Q: What does r2SCAN+U give for MnO in Fm-3m, cubic?
A: The calculated Eg^dir is 1.92 eV.

Task: estimate the r2SCAN result for Rb3Lu2As3O12 in C2, monoclinic.
Answer: energy above the convex hull of competing phases 30 meV per atom